First-principles data

monoclinic MoReS6Ti [Cm, #8] by PBEsol+DMFT → electronic heat capacity coefficient γ 4.464 mJ/(mol K²)
tetragonal Co4Sb2Sc [P42/mnm, #136], (100) slab, 3.6 Å film by PBEsol+DMFT → electronic heat capacity coefficient γ 254.73 mJ/(mol K²)